| crystal | symmetry | case | functional | surface ionization energy [eV] |
|---|---|---|---|---|
| inverse perovskite Ba$_{3}$SiO | - | (010)-oriented surface, half a plane of Ba termination above BaSi, from the bulk band edges | r²SCAN+rVV10 | 2.22 |
| GaAl$_{3}$N$_{4}$ | P-43m, no. 215 | (210)-oriented surface, Ga (out of GaAl) termination above half a plane of N, half a plane of Al and 2 N, from the bulk band edges | r2SCAN meta-GGA | 5.39 |
| Ca$_{4}$Ta$_{2}$O$_{9}$ | P2$_{1}$/c, no. 14 | (10-2)-oriented surface, Ca$_{2}$O termination above O, from the bulk band edges | r2SCAN meta-GGA | 5.19 |
| ordered In0.2Ga0.2Al0.6Sb(010) surface | Cm, No. 8 | 4.4 Å slab | HSE03 | 5.34 |
| Li$_{4}$CaSb$_{2}$ | R-3m, no. 166 | (11-20)-oriented surface, thickness t = 9.3 Å | r²SCAN+rVV10 | 4.12 |
| Na$_{2}$Li$_{2}$SrP$_{2}$ | R-3m, no. 166 | (11-20)-oriented surface, thickness t = 6.6 Å | DFT (PBEsol) | 3.50 |
| SnV$_{4}$O$_{12}$ | P-1, no. 2 | (10-2)-oriented surface | r²SCAN+rVV10 | 7.85 |
| CuZn$_{2}$GaTe$_{4}$ | I-42m, no. 121 | (001)-oriented surface, half a plane of Zn termination above 2 Te, from the bulk band edges | HSE06 hybrid DFT | 5.11 |
| LiSrSb | Pnma, no. 62 | (210)-oriented surface | r²SCAN+rVV10 | 4.02 |
| BiTeSe | C2/m, no. 12 | (10-1)-oriented surface, Te termination above Bi, from the bulk band edges | HSE06 hybrid DFT | 5.08 |
| Ba$_{5}$As$_{4}$ | Cmce, no. 64 | (100)-oriented surface, As termination above 2 Ba, from the bulk band edges | r²SCAN+rVV10 | 4.23 |
| KNa2VO4 | I-42m | (100) surface, 8.6 Å film | r²SCAN+rVV10 | 6.49 |